DFT results

formula & symmetry & method & result \\
\hline
La2AuZnSi2 & P-6m2 & r²SCAN+SOC & cell volume V (Z = 1) 138.6 Å³; volume per atom 23.09 Å³ \\
TaRu2RhAl2 & P4mm & DFT-PBEsol & cell volume V (Z = 1) 84.87 Å³ \\
Ge2Te3 & R-3m & rev-vdW-DF2 & cell volume V (hexagonal axes, Z = 3) 408.8 Å³ \\
SrAu2SiS3Se & P1 & PET-MAD-S 1.6 (machine-learned potential) & cell volume V 196.7 Å³; number of atoms in the cell 8 \\
Ag5TeS6 & C2/m & DFT-r2SCAN & cell volume V 464.4 Å³; number of atoms in the cell 24; volume per atom 19.35 Å³ \\
Al3Pt2 & P-3m1 & HSE12 & cell volume V 79.25 Å³; number of formula units Z 1 \\
Au3Zn & Pm-3m & DFT-PBEsol & cell volume V (4 atoms) 64.92 Å³ \\
YAgTe2 & P-3m1 & PET-OMat-S+D3(BJ) (machine-learned potential) & cell volume V 110.0 Å³; number of atoms in the cell 4 \\